First-principles data

At the r²SCAN+rVV10 level, La3P2Te (P-3m1) (remark: metallic, and in good metals electrons carry most of the heat) shows a bulk modulus divided by modulus of rigidity of 1.73, a vl of 4.73 km s⁻¹, a transverse wave speed cT of 2.70 km s⁻¹, an average acoustic velocity of 3.00 km s⁻¹, a θD of 289 K and a lower limit of lattice thermal conductivity of 0.59 W/m·K. At the r²SCAN with spin–orbit coupling level, holes in LaY3O6 (Ia-3) shows a Seebeck coefficient at 300 K and a carrier concentration of 1e+18 cm⁻³ of 709 μV/K, a Seebeck coefficient at 300 K and a carrier concentration of 1e+19 cm⁻³ of 511 μV/K, a Seebeck coefficient at 300 K and a carrier concentration of 1e+20 cm⁻³ of 314 μV/K and a Seebeck coefficient at 300 K and a carrier concentration of 1e+21 cm⁻³ of 127 μV/K. At the r²SCAN level, a neutral Si-site vacancy in orthorhombic strontium orthosilicate shows a vacancy-induced change in total magnetic moment of 0.00 μ_B. At the r²SCAN+U level, CuZnSi4O10 (P4/ncc) shows a formation enthalpy of -2.60 eV atom⁻¹. At the r²SCAN level, Ru3RhAl4 (#123) shows an unscreened Drude plasma energy of 6.30 eV, a minimum unscreened ħω_p over polarizations of 4.89 eV, a ħω of the lowest plasmon of 23.20 eV, a negative of the ratio of the real to the imaginary part of the permittivity at 633 nm of 0.35, a solar absorptivity of the opaque material of 37 % and a visible light transmission (VLT) through a 10 nm film of 49 %. At the r²SCAN+U shifted to the HSE06 gap level, NaMgUCl6 (#163) shows a refractive index perpendicular to the c axis at 589 nm of 1.78 and a nc(589 nm) of 1.74. At the r²SCAN level, TaRh4Pt2 (#1) shows an average Bader volume of Ta of 11.7 Å3, an average Bader volume of Rh of 14.4 Å3 and an average Bader volume of Pt of 16.6 Å3. At the r²SCAN+rVV10 level, Cs2SnTe4 (#62) shows a 11 component of the elastic stiffness tensor in Voigt notation of 25.5 GPa, a 12 component of the elastic stiffness tensor in Voigt notation of 9.9 GPa, a 13 component of the elastic stiffness tensor in Voigt notation of 9.4 GPa, a 22 component of the elastic stiffness tensor in Voigt notation of 39.6 GPa, a 23 component of the elastic stiffness tensor in Voigt notation of 6.7 GPa and a 33 component of the elastic stiffness tensor in Voigt notation of 31.9 GPa. According to GGA-PBEsol, Na2LaO(PO4) (#33) has a calculated smallest valence-to-conduction band separation at the same k-point of 3.87 eV. At the r²SCAN level, TiV5Pd2 (#115) shows a Fermi-level DOS projected onto Ti 3d orbitals (per eV per Ti atom) of 0.76, a Fermi-level DOS projected onto V 3d orbitals (per eV per V atom) of 1.12 and a Fermi-level DOS projected onto Pd 4d orbitals (per eV per Pd atom) of 0.33. According to r²SCAN, Mg5Pd6Zn (Immm) has a width of the energy range where the principal components of Re ε differ in sign of 0.00 eV and a mean ε2 over 800–2500 nm (interband only, no Drude term) of 12. According to r²SCAN, Sr2Nb2O7 (Cmc21) (-0.8% uniaxial strain along [001]) has an average electron effective mass of 1.03 m₀.